{"formula": "Pt3Zn5", "sg": "Cmmm", "xc": "DFT-r2SCAN", "ΔE_hull [meV per atom]": 29, "energy of cohesion [eV/atom]": 3.57, "DOS at EF [per eV per atom]": 0.22, "γ_bare [mJ/(mol K²)]": 4.08, "calculated density [g/cc]": 13.39, "ΔHf (incl. SOC) [eV/atom]": -0.493}
{"formula": "rhombohedral LaYSbTe", "sg": "R3m, no. 160", "xc": "r2SCAN+rVV10", "ΔE_hull [meV per atom]": 13, "energy of cohesion [eV/atom]": 5.09, "DOS at EF [per eV per atom]": 0.42, "γ_bare [mJ/(mol K²)]": 3.92, "calculated density [g/cc]": 6.25, "ΔHf (incl. SOC) [eV/atom]": -1.623}
{"formula": "orthorhombic Y5Sc5Si6 (yttrium scandium silicide)", "sg": "Amm2, no. 38", "xc": "DFT-r2SCAN", "ΔE_hull [meV per atom]": 9, "energy of cohesion [eV/atom]": 5.09, "DOS at EF [per eV per atom]": 0.58, "γ_bare [mJ/(mol K²)]": 22.1, "calculated density [g/cc]": 3.95}
{"formula": "monoclinic Ti-Fe-Co compound Ti8FeCo2", "sg": "C2/m, no. 12", "xc": "DFT-r2SCAN", "ΔE_hull [meV per atom]": 80, "energy of cohesion [eV/atom]": 4.80, "DOS at EF [per eV per atom]": 0.59, "γ_bare [mJ/(mol K²)]": 15.2, "calculated density [g/cc]": 5.59}
{"formula": "triclinic MnS5F", "sg": "P1, no. 1", "xc": "r2SCAN+rVV10", "ΔE_hull [meV per atom]": 227, "energy of cohesion [eV/atom]": 3.39, "DOS at EF [per eV per atom]": 0.18, "γ_bare [mJ/(mol K²)]": 3.01, "calculated density [g/cc]": 2.71}
{"formula": "orthorhombic Mg-Ni-Al compound MgNiAl4", "sg": "Cmcm, no. 63", "xc": "DFT-r2SCAN", "ΔE_hull [meV per atom]": 29, "energy of cohesion [eV/atom]": 3.71, "DOS at EF [per eV per atom]": 0.30, "γ_bare [mJ/(mol K²)]": 4.20, "calculated density [g/cc]": 3.26}
{"formula": "tetragonal Ba2Pd3SnSb4 (barium palladium tin antimonide)", "sg": "P-4m2, no. 115", "xc": "r2SCAN+rVV10", "ΔE_hull [meV per atom]": 84, "energy of cohesion [eV/atom]": 4.00, "DOS at EF [per eV per atom]": 0.33, "γ_bare [mJ/(mol K²)]": 7.9, "calculated density [g/cc]": 7.74, "ΔHf (incl. SOC) [eV/atom]": -0.752}
{"formula": "cubic V-Fe-Rh-Zn compound VFeRhZn", "sg": "F-43m, no. 216", "xc": "DFT-r2SCAN", "ΔE_hull [meV per atom]": 116, "energy of cohesion [eV/atom]": 4.29, "DOS at EF [per eV per atom]": 0.52, "γ_bare [mJ/(mol K²)]": 4.88, "calculated density [g/cc]": 8.93}
{"formula": "V5FeRu4", "sg": "P4/mmm", "xc": "DFT-r2SCAN", "ΔE_hull [meV per atom]": 55, "energy of cohesion [eV/atom]": 5.58, "DOS at EF [per eV per atom]": 1.08, "γ_bare [mJ/(mol K²)]": 25.5, "calculated density [g/cc]": 8.99}
{"formula": "cubic Mg-Rh-Ir-Ga compound MgRhIrGa", "sg": "F-43m, no. 216", "xc": "DFT-r2SCAN", "ΔE_hull [meV per atom]": 2, "energy of cohesion [eV/atom]": 4.90, "DOS at EF [per eV per atom]": 0.25, "γ_bare [mJ/(mol K²)]": 2.36, "calculated density [g/cc]": 11.57, "ΔHf (incl. SOC) [eV/atom]": -0.608}
{"formula": "tetragonal Sc-Hf-Sn compound ScHfSn", "sg": "P4/nmm, no. 129", "xc": "DFT-r2SCAN", "ΔE_hull [meV per atom]": 6, "energy of cohesion [eV/atom]": 5.11, "DOS at EF [per eV per atom]": 0.52, "γ_bare [mJ/(mol K²)]": 3.66, "calculated density [g/cc]": 8.12, "ΔHf (incl. SOC) [eV/atom]": -0.558}
{"formula": "rhombohedral Sc-Ta-Mn compound ScTa2Mn9", "sg": "R-3m, no. 166", "xc": "DFT-r2SCAN", "ΔE_hull [meV per atom]": 75, "energy of cohesion [eV/atom]": 4.09, "DOS at EF [per eV per atom]": 0.64, "γ_bare [mJ/(mol K²)]": 18.1, "calculated density [g/cc]": 8.44, "ΔHf (incl. SOC) [eV/atom]": -0.011}
{"formula": "orthorhombic FeSe2F2", "sg": "Cmmm, no. 65", "xc": "r2SCAN+rVV10", "ΔE_hull [meV per atom]": 254, "energy of cohesion [eV/atom]": 3.64, "DOS at EF [per eV per atom]": 0.46, "γ_bare [mJ/(mol K²)]": 5.40, "calculated density [g/cc]": 4.43}
{"formula": "Ca2Ta2O6F", "sg": "Fd-3m", "xc": "DFT-r2SCAN", "ΔE_hull [meV per atom]": 77, "energy of cohesion [eV/atom]": 6.76, "DOS at EF [per eV per atom]": 0.14, "γ_bare [mJ/(mol K²)]": 3.7, "calculated density [g/cc]": 6.71, "ΔHf (incl. SOC) [eV/atom]": -3.306}
{"formula": "Li3PdPu2Se6", "sg": "C2/m", "xc": "DFT-r2SCAN", "ΔE_hull [meV per atom]": 75, "energy of cohesion [eV/atom]": 3.89, "DOS at EF [per eV per atom]": 0.13, "γ_bare [mJ/(mol K²)]": 3.6, "calculated density [g/cc]": 6.74, "ΔHf (incl. SOC) [eV/atom]": -1.337}
{"formula": "orthorhombic Ru-Pt-Ga compound Ru2PtGa3", "sg": "Cmmm, no. 65", "xc": "DFT-r2SCAN", "ΔE_hull [meV per atom]": 0.0, "energy of cohesion [eV/atom]": 4.96, "DOS at EF [per eV per atom]": 0.21, "γ_bare [mJ/(mol K²)]": 2.94, "calculated density [g/cc]": 12.17, "ΔHf (incl. SOC) [eV/atom]": -0.485}